Computed values

C$_{12}$H$_{26}$N$_2$O$_{10}$ (P$\bar{1}$) by r2SCAN+rVV10 -> V$_{zz}$(N) 2.06 ×10²¹ V/m², EFG asymmetry parameter η at the N site 0.41, magnitude of C$_Q$(N) 1.02 MHz, frequency of the uppermost N NQR line 0.868 MHz
Ti$_4$AgAu (P4/mmm) by DFT (r2SCAN) -> V$_{zz}$(Ag) -5.25 ×10²¹ V/m², EFG asymmetry parameter η at the Ag site 0.00
CsPb$_2$MnBr$_8$ (P$\bar{1}$) by r2SCAN+U+rVV10 -> V$_{zz}$(Mn) 0.95 ×10²¹ V/m², EFG asymmetry parameter η at the Mn site 0.60, magnitude of C$_Q$(Mn) 7.59 MHz, frequency of the uppermost Mn NQR line 2.15 MHz
Nb$_4$AgGaC$_2$ (P$\bar{6}$m2) by DFT (r2SCAN) -> V$_{zz}$(Ag) -11.0 ×10²¹ V/m², EFG asymmetry parameter η at the Ag site 0.00, V$_{zz}$(Ga) -14.3 ×10²¹ V/m², EFG asymmetry parameter η at the Ga site 0.00, magnitude of C$_Q$(Ga) 59.0 MHz, frequency of the uppermost Ga NQR line 29.5 MHz
GaTh4Se3 (Pm-3m) by r2SCAN+rVV10 -> V$_{zz}$(Ga) 0.00 ×10²¹ V/m², V$_{zz}$(Se) 2.15 ×10²¹ V/m², EFG asymmetry parameter η at the Se site 0.00
Mg$_{30}$CoCrO$_{32}$ (P4/mmm) by r2SCAN+U -> V$_{zz}$(Co) -1.09 ×10²¹ V/m², EFG asymmetry parameter η at the Co site 0.00, magnitude of C$_Q$(Co) 11.1 MHz, frequency of the uppermost Co NQR line 2.38 MHz, V$_{zz}$(Cr) 1.06 ×10²¹ V/m², EFG asymmetry parameter η at the Cr site 0.00
Na$_2$SnF$_6$ (P4$_2$/mnm) by DFT (r2SCAN) -> V$_{zz}$(Na) -0.47 ×10²¹ V/m², EFG asymmetry parameter η at the Na site 0.94, magnitude of C$_Q$(Na) 1.17 MHz, frequency of the uppermost Na NQR line 0.665 MHz, V$_{zz}$(Sn) -3.15 ×10²¹ V/m², EFG asymmetry parameter η at the Sn site 0.99
BiIrF$_8$ (P2$_1$/m) by r2SCAN+rVV10 -> V$_{zz}$(Bi) 32.5 ×10²¹ V/m², magnitude of C$_Q$(Bi) 332 MHz, frequency of the uppermost Bi NQR line 55.3 MHz
TlCr3Se5 (C2/m) by DFT (r2SCAN) -> V$_{zz}$(Tl) -6.77 ×10²¹ V/m², EFG asymmetry parameter η at the Tl site 0.14
NaAgPtF6 (P-31c) by DFT (r2SCAN) -> V$_{zz}$(F) 21.3 ×10²¹ V/m², EFG asymmetry parameter η at the F site 0.16
La$_4$BiTe$_2$S (P2/m) by r2SCAN+rVV10 -> V$_{zz}$(Bi) 2.19 ×10²¹ V/m², EFG asymmetry parameter η at the Bi site 0.01, magnitude of C$_Q$(Bi) 22.3 MHz, frequency of the uppermost Bi NQR line 3.72 MHz, V$_{zz}$(S) -0.59 ×10²¹ V/m², EFG asymmetry parameter η at the S site 0.04
Rb$_2$WAs$_2$O$_9$ (P$\bar{1}$) by DFT (r2SCAN) -> V$_{zz}$(W) -19.0 ×10²¹ V/m², EFG asymmetry parameter η at the W site 0.89
Cr4SbSe8 (R-3m) by DFT (r2SCAN) -> V$_{zz}$(Sb) -6.65 ×10²¹ V/m², EFG asymmetry parameter η at the Sb site 0.00, magnitude of C$_Q$(Sb) 87.3 MHz, frequency of the uppermost Sb NQR line 26.2 MHz
Sr$_2$UAmO$_6$ (P2$_1$/c) by r2SCAN+U -> V$_{zz}$(Sr) -6.01 ×10²¹ V/m², EFG asymmetry parameter η at the Sr site 0.52, magnitude of C$_Q$(Sr) 44.3 MHz, frequency of the uppermost Sr NQR line 7.23 MHz
Cu$_4$Au$_5$Zn (P4/mmm) by DFT (r2SCAN) -> V$_{zz}$(Zn) -1.08 ×10²¹ V/m², EFG asymmetry parameter η at the Zn site 0.00, magnitude of C$_Q$(Zn) 3.20 MHz, frequency of the uppermost Zn NQR line 0.960 MHz
Ca2LaRu (Pnma) by DFT (r2SCAN) -> V$_{zz}$(La) 21.3 ×10²¹ V/m², magnitude of C$_Q$(La) 106 MHz, frequency of the uppermost La NQR line 22.6 MHz